First-principles data

| compound | method | calculated band gap [eV] |
|---|---|---|
| pabstite (BaSnSi3O9) | r²SCAN | 4.66 |